DFT results

1. monoclinic Mg3Ba2F10 in C2/m, no. 12, Al_Mg center, site 4i at 0.32 0 0.98, in the growth that favours it most: r2SCAN with HSE06 band edges defect formation energy of the +1 charge state for E_F at the valence band edge -6.25 eV, defect formation energy of the -1 charge state for E_F at the valence band edge 10.68 eV
2. tetragonal Ga2CuAgSe4 in I-4, no. 82, H_i center, in the growth that favours it most: r2SCAN with HSE06 band edges defect formation energy of the +1 charge state for E_F at the valence band edge 0.94 eV, defect formation energy of the -1 charge state for E_F at the valence band edge 3.19 eV
3. tetragonal Cd3HgTe4 in P-4m2, no. 115, La_Hg center, in the growth that favours it most: r2SCAN+rVV10 with HSE06 band edges defect formation energy of the +1 charge state for E_F at the valence band edge 0.80 eV, defect formation energy of the 0 charge state for E_F at the valence band edge 1.91 eV, defect formation energy of the -1 charge state for E_F at the valence band edge 3.62 eV
4. monoclinic ZnAg2SiS4 in Pc, no. 7, Ag_Zn center, in the growth that favours it most: r2SCAN with HSE06 band edges (remark: further charges may be stable) defect formation energy of the +1 charge state for E_F at the valence band edge 0.97 eV, defect formation energy of the 0 charge state for E_F at the valence band edge 0.60 eV, defect formation energy of the -1 charge state for E_F at the valence band edge 1.32 eV
5. orthorhombic Y2BaO4 in Pnma, no. 62, Y_i center, in the growth that favours it most: r2SCAN with HSE06 band edges defect formation energy of the +3 charge state for E_F at the valence band edge -5.98 eV, defect formation energy of the +1 charge state for E_F at the valence band edge 2.77 eV
6. monoclinic Bi2Ca6AsP in P21/c, no. 14, Bi_P center, in the growth that favours it most: r2SCAN+rVV10 with HSE06 band edges defect formation energy of the +2 charge state for E_F at the valence band edge 0.86 eV, defect formation energy of the +1 charge state for E_F at the valence band edge 0.73 eV, defect formation energy of the 0 charge state for E_F at the valence band edge 0.91 eV, defect formation energy of the -2 charge state for E_F at the valence band edge 4.43 eV
7. K3MnCrO8 in R3m, Mn on Cr's site, in equilibrium with the phases into which the crystal would decompose: r2SCAN with HSE06 band edges (remark: further charges may be stable) defect formation energy of the +1 charge state for E_F at the valence band edge -1.51 eV
8. RhSbSe in P213, As on Se's site, in the growth that favours it most: r2SCAN with HSE06 band edges defect formation energy of the 0 charge state for E_F at the valence band edge 1.07 eV, defect formation energy of the -1 charge state for E_F at the valence band edge 1.08 eV
9. CsOH·3H2O in P21/c, interstitial Cs, in the growth that favours it most: r2SCAN+rVV10 with HSE06 band edges defect formation energy of the +1 charge state for E_F at the valence band edge -1.81 eV, defect formation energy of the 0 charge state for E_F at the valence band edge 4.58 eV
10. trigonal Sr2BaAs2 in P-3m1, no. 164, Sr_i center, in the growth that favours it most: r2SCAN+rVV10 with HSE06 band edges (remark: further charges may be stable) defect formation energy of the +2 charge state for E_F at the valence band edge -1.53 eV, defect formation energy of the +1 charge state for E_F at the valence band edge 0.32 eV, defect formation energy of the 0 charge state for E_F at the valence band edge 2.30 eV
11. orthorhombic Sb2Se3, Sn_Sb center, site 4c at 0.03 0.25 0.24, in the growth that favours it most: r2SCAN+rVV10 with HSE06 band edges (remark: further charges may be stable; The perfect crystal gains by a distortion that a defect or a carrier set off in another calculation, so it is probably unstable at 0 K, and these numbers are for the undistorted form) defect formation energy of the +1 charge state for E_F at the valence band edge 1.35 eV, defect formation energy of the 0 charge state for E_F at the valence band edge 1.01 eV, defect formation energy of the -1 charge state for E_F at the valence band edge 1.34 eV
12. hexagonal Al5C3N in P63/mmc, no. 194, B_C center, site 2a at 0 0 0, in the growth that favours it most: r2SCAN with HSE06 band edges (remark: further charges may be stable) defect formation energy of the 0 charge state for E_F at the valence band edge 1.09 eV, defect formation energy of the -1 charge state for E_F at the valence band edge 1.44 eV